{"compound": "Ge1 Ir1 Pd6", "space_group": "Fm-3m", "method": "r²SCAN", "volume of the conventional unit cell [Å³]": 471.0, "number of formula units Z": 4}
{"compound": "VRuTaO6", "space_group": "P42nm", "method": "GGA-PBEsol", "volume of the conventional unit cell [Å³]": 189.5, "number of atoms in the cell": 18}
{"compound": "B4 Gd1 Mo1", "space_group": "Pbam", "method": "r²SCAN", "volume of the conventional unit cell (Z = 4) [Å³]": 257.5}
{"compound": "N1 Ta1 W1", "space_group": "P4/nmm", "method": "PET-OMAD-S (machine-learned potential)", "volume of the conventional unit cell [Å³]": 73.62, "number of atoms in the cell": 6}
{"compound": "F6 Pb1 Pd1", "space_group": "R-3", "method": "GGA-PBEsol", "volume of the conventional unit cell (hexagonal axes) [Å³]": 311.8, "number of atoms in the cell": 24}
{"compound": "Bi1 Na1 O6 Zr2", "space_group": "C2/m", "method": "HSE", "volume of the conventional unit cell [Å³]": 335.4, "number of atoms in the cell": 20}
{"compound": "Cu3GeO4", "space_group": "Pmn21", "method": "GGA-PBEsol", "volume of the conventional unit cell [Å³]": 181.6, "number of atoms in the cell": 16}
{"compound": "F2 H4 N1 O2 P1", "space_group": "Pnma", "method": "r²SCAN+rVV10", "volume of the conventional unit cell [Å³]": 383.6, "number of atoms in the cell": 40, "volume per atom [Å³]": 9.590}
{"compound": "Al1 Ga1 Ta16", "space_group": "C2/m", "method": "GGA-PBEsol", "volume of the conventional unit cell [Å³]": 627.8, "number of formula units Z": 2}
{"compound": "Ba1 Ge1 Zn1", "space_group": "P63/mmc", "method": "GGA-PBEsol", "volume of the conventional unit cell (Z = 2) [Å³]": 159.9}
{"compound": "Bi6 Lu1 Mn5", "space_group": "R3m", "method": "r²SCAN", "volume of the conventional unit cell (hexagonal axes, Z = 9) [Å³]": 2763, "volume per atom [Å³]": 25.58}
{"compound": "As3 B1 In4 P2", "space_group": "R3m", "method": "r²SCAN", "volume of the conventional unit cell (hexagonal axes, Z = 3) [Å³]": 735.4, "volume per atom [Å³]": 24.51}
{"compound": "Cd1 Pb1 S6 Zr2", "space_group": "Pmm2", "method": "PET-MAD-S 1.6 (machine-learned potential)", "volume of the conventional unit cell [Å³]": 264.7, "number of atoms in the cell": 10}
{"compound": "MoAg", "space_group": "Cmmm", "method": "TPSS", "volume of the conventional unit cell (Z = 2) [Å³]": 64.15}
{"compound": "La4Pd2Zn2BC", "space_group": "I4/mmm", "method": "HSE", "volume of the conventional unit cell [Å³]": 468.0, "number of formula units Z": 2}
{"compound": "As4 Ca4 Cs1 K1 Rb2", "space_group": "I4mm", "method": "r²SCAN+rVV10", "volume of the conventional unit cell [Å³]": 832.1, "number of formula units Z": 2, "volume per atom [Å³]": 34.67}
{"compound": "Co1 Ni1", "space_group": "P-6m2", "method": "BEEF-vdW", "volume of the conventional unit cell [Å³]": 22.03, "number of formula units Z": 1, "volume per atom [Å³]": 11.01}
{"compound": "MgS2", "space_group": "Pa-3", "method": "r²SCAN", "volume of the conventional unit cell (12 atoms) [Å³]": 226.5, "volume per atom [Å³]": 18.87}
{"compound": "U2AsN2", "space_group": "P-3m1", "method": "r²SCAN", "volume of the conventional unit cell (Z = 1) [Å³]": 86.90, "volume per atom [Å³]": 17.38}
{"compound": "F6 Li2 Zr1", "space_group": "P-31m", "method": "GGA-PBEsol", "volume of the conventional unit cell [Å³]": 99.54, "number of formula units Z": 1}
{"compound": "Na1 Nb1 O3", "space_group": "Amm2", "method": "GGA-PBEsol", "volume of the conventional unit cell (Z = 2) [Å³]": 123.5}
{"compound": "Ga3PAs2", "space_group": "Imm2", "method": "GFN1-xTB (tight binding)", "volume of the conventional unit cell [Å³]": 281.3, "number of atoms in the cell": 12, "volume per atom [Å³]": 23.44}
{"compound": "Fe1 Li2 Ni3 O8", "space_group": "R-3m", "method": "SevenNet-l3i5 (machine-learned potential)", "volume of the conventional unit cell (hexagonal axes) [Å³]": 417.0, "number of atoms in the cell": 42}
{"compound": "Mg2 P7 Ru12", "space_group": "P-6", "method": "r²SCAN", "volume of the conventional unit cell [Å³]": 290.4, "number of atoms in the cell": 21, "volume per atom [Å³]": 13.83}
{"compound": "Fe5 Ga3 Ge2", "space_group": "P21", "method": "r²SCAN", "volume of the conventional unit cell (40 atoms) [Å³]": 519.6}
{"compound": "Pd1 Pt1 Si2", "space_group": "Pmc21", "method": "GGA-PBEsol", "volume of the conventional unit cell (Z = 2) [Å³]": 117.6}
{"compound": "PtNiAl2", "space_group": "P21", "method": "SCAN", "volume of the conventional unit cell [Å³]": 104.5, "number of atoms in the cell": 8, "volume per atom [Å³]": 13.06}
{"compound": "Ga3AlBSb5", "space_group": "R3m", "method": "HSE", "volume of the conventional unit cell (hexagonal axes) [Å³]": 803.3, "number of atoms in the cell": 30, "volume per atom [Å³]": 26.78}
{"compound": "Ca1 Si2 Zn1", "space_group": "Cmcm", "method": "r²SCAN", "volume of the conventional unit cell [Å³]": 301.4, "number of formula units Z": 4, "volume per atom [Å³]": 18.84}
{"compound": "In4 N1 P3", "space_group": "R3m", "method": "r²SCAN", "volume of the conventional unit cell (hexagonal axes, 24 atoms) [Å³]": 554.1}
{"compound": "Mg1 Sc1", "space_group": "P-6m2", "method": "GGA-PBE", "volume of the conventional unit cell [Å³]": 48.10, "number of formula units Z": 1}
{"compound": "Ra4HgSb", "space_group": "Cmmm", "method": "r²SCAN+D4", "volume of the conventional unit cell (12 atoms) [Å³]": 612.2, "volume per atom [Å³]": 51.02}